Simulation summary

Formula & Functional & Interface separation energy [J/m2] & Shortest interatomic distance across the interface [Å] & Interfacial contact potential [eV] \\
\hline
fcc Cu(110) on top of monoclinic Nb$_{2}$Se$_{3}$(10-1) & r2SCAN+rVV10 & 1.35 & 2.36 & -0.339 \\